| compound | case | experiment | method | remark | result |
|---|---|---|---|---|---|
| S in place of C at the interface of Mo(110) on 4H-SiC(0001) | 1.22×10¹⁴ per cm² | - | r²SCAN | the cell has a built-in field; a lone dopant may differ; an idealized interface; this method failed its lab check on Si and Ge | electron injection barrier at the contact 1.45 eV; φB,p 1.15 eV |
| monolayer SnSe2 on Au(111) | - | - | r2SCAN+rVV10 with HSE06 band edges | this method failed a lab check: a barrier's change between two contacts, against spectra | Schottky barrier Φn 0.0361 eV; Schottky barrier Φp 1.40 eV |
| Hf₂Si/Si (100) interface, with interfacial Zr | - | - | r2SCAN with HSE06 band edges | this method failed its lab check | Schottky barrier Φn 0.24 eV; Schottky barrier Φp 0.88 eV |
| GdB₂/InP (100) interface | - | - | r2SCAN with HSE06 band edges | this method failed its lab check; 4f levels left out | Schottky barrier Φn 0.13 eV; Schottky barrier Φp 1.21 eV |
| TiPt₃/InAlAs₂ (001) interface | - | - | r2SCAN with HSE06 band edges | this method failed its lab check | Schottky barrier Φn 0.53 eV; Schottky barrier Φp 0.83 eV |
| Fe5Si3 on Si(111) | - | - | r2SCAN with HSE06 band edges | - | Schottky barrier Φn 0.508 eV; Schottky barrier Φp 0.611 eV |
| a-Si₀.₉Mg₀.₁O₁.₉ on GaN | - | - | r2SCAN with hybrid band edges | a learned potential made the glass; this method failed a lab check: barrier for electrons | conduction band offset (insulator relative to the semiconductor) 3.868 eV |
| film of LaCu₂ (101̄0) (P6/mmm) on ZnS (101̄0) (P6₃mc) [4H polytype] | - | - | r2SCAN+rVV10 with HSE06 band edges | this method failed a lab check: a barrier's change between two metals on one substrate | Schottky barrier Φn 1.14 eV; Schottky barrier Φp 2.30 eV |
| film of CuZn (110) on La₂O₃ (0001) | - | - | r2SCAN+rVV10 with HSE06 band edges | - | Schottky barrier Φn 2.51 eV |
| film of Ti₂O₃ (011̄2) (R3̄c) on AlN (112̄0) (P6₃mc) | - | - | r2SCAN+rVV10 with HSE06 band edges | this method failed a lab check: a barrier's change between two metals on one substrate | Schottky barrier Φn 2.13 eV; Schottky barrier Φp 3.52 eV |
| film of Au (111) (Fm3̄m) on TiO₂ (101) (I4₁/amd) | - | Au on TiO2: Schottky barrier for electrons 0.95 eV (298 K, 35 nm sputtered Au, in air, barrier raised by adsorbed oxygen, current-voltage) | r2SCAN+rVV10 with HSE06 band edges | this method failed a lab check: a barrier's change between two metals on one substrate | Schottky barrier Φn 0.291 eV; Schottky barrier Φp 3.30 eV |
| Pt₂Ga₃/6H-SiC (0001) interface | - | - | r2SCAN with HSE06 band edges | this method failed its lab check | Schottky barrier Φn 1.43 eV; Schottky barrier Φp 1.48 eV |
| V2H on GaAs(110) | - | - | r2SCAN with HSE06 band edges | this method failed its lab check | Schottky barrier Φn 0.26 eV; Schottky barrier Φp 0.97 eV |
| film of RuAl (111) (Pm3̄m) on V₂O₅ (001) (P2₁/m) | - | - | r2SCAN+rVV10 with HSE06 band edges | this method failed a lab check: a barrier's change between two metals on one substrate | Schottky barrier Φn 0.30 eV; Schottky barrier Φp 2.53 eV |
| a-Ti₀.₈B₀.₂O₁.₉ on GaN | - | - | r2SCAN with hybrid band edges | a learned potential made the glass; this method failed a lab check: barrier for electrons | conduction band offset (insulator relative to the semiconductor) 0.844 eV |
| Mg substituting for Ga at the Pd(001)/GaAs(001) interface | 1.56×10¹⁴ cm⁻² | - | r²SCAN | the Fermi level reaches a band edge; an idealized interface; this method failed its lab check on Si and Ge | electron injection barrier at the contact 0.92 eV; φB,p 0.04 eV |
| Immm V3B4(001) on P-4m2 Si3Ge(112) [diamond structure (110)] | - | - | r2SCAN+rVV10 with HSE06 band edges | this method failed a lab check: a barrier's change between two metals on one substrate | Schottky barrier Φn 0.63 eV; Schottky barrier Φp 0.19 eV |
| Co(0001) on Sn-ended CaSnO3(010) (orthorhombic perovskite structure) | - | - | r2SCAN+rVV10 with HSE06 band edges | - | Schottky barrier Φn 1.23 eV |
| monolayer MoSSe (Se side down) on NbN(100) | - | - | r2SCAN+rVV10 with HSE06 band edges | this method failed a lab check: a barrier's change between two contacts, against spectra | Schottky barrier Φn 0.352 eV; Schottky barrier Φp 1.595 eV |
| film of Pt (110) (Fm3̄m) on MnF₂ (100) (P4₂/mnm) | - | - | r2SCAN+rVV10 with HSE06 band edges | this method failed a lab check: a barrier's change between two metals on one substrate | Schottky barrier Φn 3.14 eV; Schottky barrier Φp 1.68 eV |
| film of NbN (100) (Fm3̄m) on BN (100) (F4̄3m) | - | - | r2SCAN+rVV10 with HSE06 band edges | this method failed a lab check: a barrier's change between two metals on one substrate | Schottky barrier Φn 4.04 eV; Schottky barrier Φp 1.75 eV |
| film of PdAs₂ (111) (Pa3̄) on Al₂O₃ (0001) (R3̄c) | - | - | r2SCAN+rVV10 with HSE06 band edges | this method failed a lab check: a barrier's change between two metals on one substrate | Schottky barrier Φn 4.78 eV; Schottky barrier Φp 3.42 eV |
| I41/amd WB(112) on Pnma LaAsTe(101) | - | - | r2SCAN+rVV10 with HSE06 band edges | this method failed a lab check: a barrier's change between two metals on one substrate | Schottky barrier Φn 0.08 eV |
| film of Mo (110) on KCl (110) | - | - | r2SCAN+rVV10 with HSE06 band edges | - | Schottky barrier Φn 1.97 eV |
| film of VIr₃ (110) (Pm3̄m) on AlSb (110) (F4̄3m) | - | - | r2SCAN+rVV10 with HSE06 band edges | this method failed a lab check: a barrier's change between two metals on one substrate | Schottky barrier Φn 1.05 eV; Schottky barrier Φp 0.504 eV |
| film of NbPd₃ (112) (I4/mmm) on KO (111) (Cmce) | - | - | r2SCAN+rVV10 with HSE06 band edges | this method failed a lab check: a barrier's change between two metals on one substrate | Schottky barrier Φn 3.31 eV; Schottky barrier Φp 0.932 eV |
| a-Hf₀.₇Al₀.₃O₁.₈₅ on 1L-MoS₂ | - | - | r2SCAN with hybrid band edges | a learned potential made the glass; this method failed its lab check | conduction band offset (insulator relative to the semiconductor) 2.30 eV; valence band offset (barrier for holes) 1.988 eV |
| film of NiAl (110) (Pm3̄m) on CaMg₂Sb₂ (0001) (P3̄m1) | - | - | r2SCAN+rVV10 with HSE06 band edges | this method failed a lab check: a barrier's change between two metals on one substrate | Schottky barrier Φn 0.66 eV; Schottky barrier Φp 0.52 eV |
| film of TiRu (111) (Pm3̄m) on WO₃ (001) (P4/nmm) | - | - | r2SCAN+rVV10 with HSE06 band edges | this method failed a lab check: a barrier's change between two metals on one substrate | Schottky barrier Φn -0.746 eV; Schottky barrier Φp 2.41 eV |
| I4/mmm Gd2BiO2(001) on P63/mmc MoS2(0001) | - | - | r2SCAN+rVV10 with HSE06 band edges | this method failed a lab check: a barrier's change between two metals on one substrate; 4f levels left out | Schottky barrier Φn 0.62 eV; Schottky barrier Φp 0.82 eV |
| film of NbAs₂ (001) (C2/m) on CaO₂H₂ (0001) (P3̄m1), lattice match 2 | - | - | r2SCAN+rVV10 with HSE06 band edges | this method failed a lab check: a barrier's change between two metals on one substrate | Schottky barrier Φn 1.32 eV; Schottky barrier Φp 4.83 eV |
| Ti in place of Ni at the interface of NiSi(001) on Si(001) | 1.12×10¹⁴ per cm² | - | r²SCAN | an idealized interface; this method failed its lab check | electron injection barrier at the contact 0.61 eV; φB,p 0.17 eV |